DFT results

crystal; symmetry; system; theory; remark; result
YScCu₂Ge₂; P3m1; -; SevenNet-l3i5 (machine-learned potential); -; lowest optical phonon at the zone centre (negative if imaginary) 77.73 cm⁻¹
Y₃Fe₂; P4/mbm; -; DFT (r2SCAN); -; "resistivity times mean free path along worst axis 28.3 ×10⁻¹⁶ Ω m²; spin polarisation of current 4 %"
Si₇C₃Ge₄; P1; Bi-for-Si substitution (Bi(Si)) (site 6 of 7), substitution level 1/14; hybrid DFT (HSE06); -; substitution energy 2.0 eV
BaAg₂HfSe₂S₂; C2; -; AM05; -; energy of mixing from BaAg2HfSe4 and BaAg2HfS4 in the I222 structure 3.952 meV/atom
Li₃Sr₂Ge₅(010) surface; Ibam; -; DFT (r2SCAN); -; work function 3.9 eV
C₉H₁₃N₃O; P1̄; -; hybrid DFT (HSE06); -; theoretical band gap 4.2 eV
Gd₂OS₂; P2₁/c; -; DFT (r2SCAN); -; "energy above hull 4 meV/atom; cohesive energy 6.24 eV/atom; density 6.55 g/cm³"
Ca3TeSe2; P-3m1; -; r2SCAN+SOC; -; undoped Seebeck coefficient (900 K) -380 μV/K
C10H19N2O4P; P21; -; r2SCAN+rVV10; -; "electrons per atom (filled shells, O 2p) 4.6; band centre from the valence band top (filled shells, O 2p) -3.51 eV; electrons per atom (filled shells, N 2p) 4.1; band centre from the valence band top (filled shells, N 2p) -3.89 eV"
Cd₃GeCl₈; R3̄m; -; r2SCAN+rVV10; -; "electron density of states mass 0.44 m_e; effective density of conduction states at 300 K 7.3e+18 per cm³; distance to the next conduction band 0.61 eV; hole mass 2.8 m_e; hole density of states mass 9.3 m_e; effective density of valence states at 300 K 7.1e+20 per cm³"
Ca₃TaO₆; C2/m; -; DFT (r2SCAN); "has imaginary modes; without LO-TO splitting"; top optical phonon 760 cm⁻¹
4H-Au; P63/mmc; -; DFT (r2SCAN); -; states at the Fermi level 0.27 per eV per atom